Computed values

Compound & Space group & Functional & Remark & Result \\
\hline
IrSi$_2$Zr & #26 & LDA & - & unit cell volume (Z = 2) 124.7 Å³ \\
IrMoNi$_3$Ru$_3$ & #115 & PBEsol & - & cell volume V 100.9 Å³; number of atoms in the cell 8 \\
FeIr$_6$Sc & #123 & r2SCAN & - & unit cell volume (Z = 1) 115.4 Å³ \\
Cs2RbAsF6 & Fm-3m & HSE06 & - & conventional cell volume 859.8 Å³; number of atoms in the cell 40 \\
Al4Sb3N & P-43m & rev-vdW-DF2 & - & volume of the conventional unit cell 189.4 Å³; number of atoms in the cell 8 \\
BiAuF6 & P41212 & r2SCAN & - & unit cell volume 1034 Å³; number of formula units Z 8 \\
Hf$_4$N$_4$Sc & #87 & r2SCAN & - & unit-cell volume (18 atoms) 232.1 Å³ \\
MnRu$_3$V$_2$ & #123 & r2SCAN & not the ground state & unit cell volume 81.49 Å³; number of atoms in the cell 6; volume per atom 13.58 Å³ \\
Ba$_2$H$_6$Pt & #64 & r2SCAN & - & cell volume V (36 atoms) 520.6 Å³ \\
SZr & #129 & r2SCAN & - & cell volume (4 atoms) 72.04 Å³; volume per atom 18.01 Å³ \\
Sr5HgGe2 & I4/mcm & PBE & - & unit cell volume 1126 Å³; number of atoms in the cell 32 \\
phenakite-type BeF$_4$Li$_2$ & - & r²SCAN0 & - & unit cell volume (hexagonal axes, Z = 18) 1323 Å³; volume per atom 10.50 Å³ \\